r2SCAN meta-GGA gives GaNi8B2 (C2/m) a minimum nickel–boron bond distance d_min of 2.04 Å and a minimum nickel–gallium bond distance d_min of 2.34 Å.
r2SCAN meta-GGA gives Rb2AgLuF6 (Fm-3m) a minimum lutetium–fluorine bond distance d_min of 2.12 Å, a minimum silver–fluorine bond distance d_min of 2.40 Å and a minimum rubidium–fluorine bond distance d_min of 3.20 Å.
r2SCAN meta-GGA predicts that OsTl3Na3O8 (C2/m) has a minimum osmium–oxygen bond distance d_min of 1.89 Å, a minimum thallium–oxygen bond distance d_min of 2.12 Å and a minimum sodium–oxygen bond distance d_min of 2.36 Å.
r2SCAN meta-GGA predicts that KCu4S3 (P4/mmm) has a minimum copper–sulfur bond distance d_min of 2.30 Å and a minimum potassium–sulfur bond distance d_min of 3.33 Å.
r2SCAN meta-GGA gives FeTaB3 (Cmcm) a minimum B–B interatomic distance of 1.77 Å, a minimum iron–boron bond distance d_min of 2.07 Å and a minimum tantalum–boron bond distance d_min of 2.39 Å.
r2SCAN meta-GGA predicts that Tl2PbCuN6O12 (Fmmm) has a minimum nitrogen–oxygen bond distance d_min of 1.24 Å, a minimum copper–nitrogen bond distance d_min of 2.03 Å, a minimum lead–oxygen bond distance d_min of 2.76 Å and a minimum thallium–oxygen bond distance d_min of 3.07 Å.
r2SCAN meta-GGA gives Ra3Hf2O7 (I4/mmm) a minimum hafnium–oxygen bond distance d_min of 2.07 Å and a minimum radium–oxygen bond distance d_min of 2.83 Å.
r2SCAN meta-GGA gives SnGaZn2Rh4 (P4/mmm) a minimum rhodium–gallium bond distance d_min of 2.61 Å, a minimum rhodium–zinc bond distance d_min of 2.61 Å and a minimum rhodium–tin bond distance d_min of 2.67 Å.
r2SCAN meta-GGA predicts that Mo3Nb4Ti (Pmmm) has a minimum niobium–molybdenum bond distance d_min of 2.74 Å and a minimum titanium–niobium bond distance d_min of 2.80 Å.
r²SCAN+rVV10 predicts that AgBa2O (P21/c) has a minimum barium–oxygen bond distance d_min of 2.45 Å and a minimum Ag–Ag interatomic distance of 2.88 Å.
r²SCAN+U gives MnMg2K3F9 (P-3m1) a minimum magnesium–fluorine bond distance d_min of 1.98 Å, a minimum manganese–fluorine bond distance d_min of 2.10 Å and a minimum potassium–fluorine bond distance d_min of 2.85 Å.
r2SCAN meta-GGA predicts that LiIrTl2H6 (P-3m1) has a minimum iridium–hydrogen bond distance d_min of 1.67 Å, a minimum lithium–hydrogen bond distance d_min of 2.06 Å and a minimum thallium–hydrogen bond distance d_min of 2.81 Å.
r2SCAN meta-GGA gives Ca2Pt4Si3Sb (P-4m2) a minimum platinum–silicon bond distance d_min of 2.38 Å, a minimum platinum–antimony bond distance d_min of 2.60 Å and a minimum calcium–platinum bond distance d_min of 3.25 Å.
r2SCAN meta-GGA gives ZnAgPt2 (R-3m) a minimum platinum–zinc bond distance d_min of 2.60 Å and a minimum Ag–Ag interatomic distance of 2.82 Å.
r²SCAN+U gives Li2AcUF8 (I-4) a minimum lithium–fluorine bond distance d_min of 1.89 Å, a minimum uranium–fluorine bond distance d_min of 2.40 Å and a minimum actinium–fluorine bond distance d_min of 2.48 Å.
r2SCAN meta-GGA predicts that Ca2RhIr3 (R-3m) has a minimum Ir–Ir interatomic distance of 2.64 Å, a minimum rhodium–iridium bond distance d_min of 2.68 Å and a minimum calcium–rhodium bond distance d_min of 3.10 Å.